Computed values

Q: What does HSE06 hybrid DFT give for HgZnTe2 [#33]?
A: The net spin moment is 0.00 μB per atom.

Task: estimate the mBEEF result for Ti3Ru5 [#123] (remark: doubtful: it includes the strain energy of another functional's geometry).
Answer: formation energy from the elements -0.46 eV atom⁻¹

Q: What does r2SCAN meta-GGA give for the (111) surface of Mn23C6 [Fm-3m]?
A: The surface energy σ is 1.77 J/m².

Task: estimate the r2SCAN meta-GGA result for MgIr2Cu [#12].
Answer: 450 nm reflectance 61 %, 550 nm reflectance 58 %, 633 nm reflectance 63 % and 650 nm reflectance 63 %

Task: estimate the r2SCAN+rVV10 result for CsKGeTeS2 [#12].
Answer: nearest-neighbour Ge–S distance 2.16 Å, nearest-neighbour Ge–Te distance 2.52 Å, nearest-neighbour K–S distance 3.19 Å and nearest-neighbour Cs–S distance 3.49 Å

Task: estimate the HSE06 hybrid DFT result for BNH [#63].
Answer: computed smallest valence-to-conduction band separation at the same k-point 5.46 eV

Q: What does r2SCAN meta-GGA give for ScTiZn2 [#123]?
A: The DOS(E_F) is 0.46 per eV per atom.

Task: estimate the r2SCAN+rVV10 result for GeAsSe glass (atomic ratio Ge:As:Se = 44:21:35) (remark: a learned potential made the glass).
Answer: ⟨Z*⟩ of As -0.44 e, ⟨Z*⟩ of Ge 1.72 e and ⟨Z*⟩ of Se -1.95 e

Q: What does HSE06 hybrid DFT give for NaGdTaNbO7 [Imma]?
A: The computed smallest valence-to-conduction band separation at the same k-point is 2.81 eV.

Q: What does r2SCAN meta-GGA give for the Co 2p level in W2CoB2 [#71] (reference: CoTe2, in space group 164)?
A: The XPS binding energy referenced to E_F is 778.49 eV, the core-level shift (CLS) is 0.43 eV, the initial-state shift is 0.61 eV and the screening correction to the initial-state core-level shift is -0.18 eV.

Q: What does r2SCAN meta-GGA give for YMg4Ag [#51]?
A: The imaginary part of the dielectric constant due to interband transitions at 0.5 eV is 70, the imaginary part of the dielectric constant due to interband transitions at 0.75 eV is 50, the imaginary part of the dielectric constant due to interband transitions at 1 eV is 47, the imaginary part of the dielectric constant due to interband transitions at 1.25 eV is 43, the imaginary part of the dielectric constant due to interband transitions at 1.5 eV is 34 and the imaginary part of the dielectric constant due to interband transitions at 2 eV is 18.

Task: estimate the r2SCAN with HSE06 band edges result for Er on Hg's site in Ag2HgGeS4 [I-42m] (in the growth that favours it most).
Answer: formation energy E_f of the defect with charge +1 for a Fermi level at the top of the valence band 0.16 eV and formation energy E_f of the defect with charge 0 for a Fermi level at the top of the valence band 1.37 eV

Q: What does r2SCAN + spin-orbit coupling give for RaSr2In6O12 [#174]?
A: The r2SCAN band gap with spin-orbit coupling is 2.50 eV.

Task: estimate the r2SCAN meta-GGA result for Mg4Ga5 [#12].
Answer: energy width ΔE of the hyperbolic window 0.00 eV and mean ε2 over 800–2500 nm (interband only, no Drude term) 63

Q: What does Boltzmann equation in r2SCAN+U give for MnPdPt2O6 [#65] (temperature: 300, grain: 100)?
A: The mean relative phonon linewidth at 300 K (BTE, r2SCAN+U) is 0.85 % and the coherence fraction κ_C/κ_L at 300 K (r2SCAN+U, BTE) is 0.65 %.

Q: What does r2SCAN meta-GGA give for Rh4Cu [#87]?
A: The incompressibility is 256 GPa.